1. Ag6Au2Zn (No. 12): DFT (r2SCAN) energy above hull 45 meV/atom, cohesive energy 2.88 eV/atom, states at Fermi level 0.25 per eV per atom, unenhanced Sommerfeld coefficient 5.40 mJ/(mol K²), density 11.92 g/cm³, formation energy with spin-orbit coupling -0.040 eV/atom
2. TaMnNi2 (No. 123): DFT (r2SCAN) energy above hull 101 meV/atom, cohesive energy 5.31 eV/atom, states at Fermi level 0.40 per eV per atom, unenhanced Sommerfeld coefficient 3.72 mJ/(mol K²), density 11.74 g/cm³, formation energy with spin-orbit coupling -0.194 eV/atom